Q: What does r²SCAN give for CaPb7 [Fm-3m]?
A: The volume of the unit cell (32 atoms) is 979.2 Å³.

Q: What does r²SCAN give for titanium niobate [Cm]?
A: The unit cell volume is 804.6 Å³, the number of atoms in the cell is 60 and the volume per atom is 13.41 Å³.

Task: estimate the r2SCAN+rVV10 result for Ta₂VS₆ [C2/m].
Answer: unit cell volume 360.7 Å³, number of atoms in the cell 18 and volume per atom 20.04 Å³

Q: What does PET-MAD-S 1.6 (machine-learned potential) give for Na₄SrAs₂ [R-3m]?
A: The cell volume V (hexagonal axes) is 533.2 Å³, the number of formula units Z is 3 and the volume per atom is 25.39 Å³.